Computed values

Task: estimate the r2SCAN result for YBO2Se (space group Cmc21) (remark: signs depend on the cell's orientation).
Answer: piezoelectric strain coefficient (d15) -0.1 pC/N, piezoelectric strain coefficient (d24) 0.4 pC/N, piezoelectric strain coefficient (d31) 0.5 pC/N, piezoelectric strain coefficient (d32) -0.4 pC/N and piezoelectric strain coefficient (d33) -0.8 pC/N

Task: estimate the r2SCAN result for Li2In2SiS6 (space group Cc) (remark: signs depend on the cell's orientation).
Answer: piezoelectric strain coefficient (d31) 0.6 pC/N, piezoelectric strain coefficient (d32) 3.1 pC/N, piezoelectric strain coefficient (d33) -4.5 pC/N and piezoelectric strain coefficient (d35) -3.4 pC/N

Q: What does r2SCAN give for MgSiAsP (space group Cc) (remark: signs depend on the cell's orientation)?
A: The piezoelectric strain coefficient (d11) is 0.1 pC/N, the piezoelectric strain coefficient (d12) is -0.5 pC/N, the piezoelectric strain coefficient (d13) is 0.3 pC/N, the piezoelectric strain coefficient (d15) is -2.3 pC/N, the piezoelectric strain coefficient (d24) is 2.4 pC/N and the piezoelectric strain coefficient (d26) is 0.8 pC/N.

Q: What does r2SCAN give for Ag3Ga2AlSe6 (space group I-4) (remark: signs depend on the cell's orientation)?
A: The piezoelectric strain coefficient (d14) is -13.5 pC/N, the piezoelectric strain coefficient (d15) is -0.2 pC/N, the piezoelectric strain coefficient (d31) is -0.1 pC/N and the piezoelectric strain coefficient (d36) is -1.3 pC/N.

Task: estimate the r2SCAN+rVV10 and r2SCAN result for ordered SnSe0.25S0.75 (space group Pm) (remark: signs depend on the cell's orientation).
Answer: piezoelectric strain coefficient (d11) 8.6 pC/N, piezoelectric strain coefficient (d12) -1.8 pC/N, piezoelectric strain coefficient (d13) -4.7 pC/N, piezoelectric strain coefficient (d15) -1.7 pC/N, piezoelectric strain coefficient (d24) 0.9 pC/N and piezoelectric strain coefficient (d26) 4.1 pC/N

Task: estimate the r2SCAN result for BiTa3(PO4)6 (space group R3) (remark: signs depend on the cell's orientation).
Answer: piezoelectric strain coefficient (d11) -0.7 pC/N, piezoelectric strain coefficient (d14) -1.1 pC/N, piezoelectric strain coefficient (d15) 0.0 pC/N, piezoelectric strain coefficient (d22) 1.3 pC/N, piezoelectric strain coefficient (d31) 2.0 pC/N and piezoelectric strain coefficient (d33) -1.7 pC/N

Q: What does r2SCAN+rVV10 and r2SCAN give for ZnBeTe2 (space group Cm) (remark: signs depend on the cell's orientation)?
A: The piezoelectric strain coefficient (d31) is -0.5 pC/N, the piezoelectric strain coefficient (d32) is 0.9 pC/N, the piezoelectric strain coefficient (d33) is -0.5 pC/N and the piezoelectric strain coefficient (d35) is 1.4 pC/N.

Task: estimate the r2SCAN and HSE06 result for Ga-1212 (Sr2YCu2GaO7) (remark: signs depend on the cell's orientation).
Answer: piezoelectric strain coefficient (d15) 3.7 pC/N, piezoelectric strain coefficient (d24) 0.4 pC/N, piezoelectric strain coefficient (d31) 2.4 pC/N, piezoelectric strain coefficient (d32) 0.0 pC/N and piezoelectric strain coefficient (d33) -3.1 pC/N